{"formula": "monoclinic ordered AlP0.5As0.5", "sg": "Cm", "xc": "GGA-PBE", "unit cell volume [Å³]": 355.2, "number of atoms in the cell": 16}